DFT results

scandium cobalt indium nitride (ScCo6InN2) (space group No. 123)
functional: PET-OMat-S (machine-learned potential)
cell volume: 113.6 Å³
number of formula units Z: 1
volume per atom: 11.36 Å³

MoTe2F (space group No. 166)
functional: PET-OMat-S (machine-learned potential)
unit cell volume (hexagonal axes): 274.5 Å³
number of atoms in the cell: 12
volume per atom: 22.87 Å³

calcium nickel hydride (CaNiH4) (space group No. 63)
functional: r²SCAN
unit-cell volume (24 atoms): 204.7 Å³

Ta12Ge2C11 (space group P-3m1)
functional: r²SCAN
unit cell volume (25 atoms): 299.0 Å³

Mn4Cu3Ga intermetallic (space group No. 123)
functional: r²SCAN
volume of the unit cell (Z = 1): 107.3 Å³

NaCl-type yttrium monoantimonide
functional: HSE06
cell volume V: 236.9 Å³
number of formula units Z: 4

Nb2MnAu9 intermetallic (space group No. 123)
functional: PBEsol
unit cell volume: 205.6 Å³
number of formula units Z: 1
volume per atom: 17.13 Å³

ZrSi2N4 (space group No. 11)
functional: PET-OMAD-S (machine-learned potential)
unit cell volume (Z = 2): 173.4 Å³

Cs3IrF6 (space group C2/m)
functional: r²SCAN
volume of the conventional unit cell (Z = 2): 431.4 Å³
volume per atom: 21.57 Å³

niobium tungsten sulfide (NbWS4) (space group No. 51)
functional: PBE+D3(BJ)
volume of the unit cell (Z = 2): 216.4 Å³
volume per atom: 18.03 Å³

cesium vanadium trioxide (CsVO3) (space group No. 57)
functional: RPBE
remark: it relaxed far from the starting structure
conventional cell volume: 540.0 Å³
number of formula units Z: 4

BaZn intermetallic (space group No. 63)
functional: MS2
volume of the conventional unit cell: 273.4 Å³
number of formula units Z: 4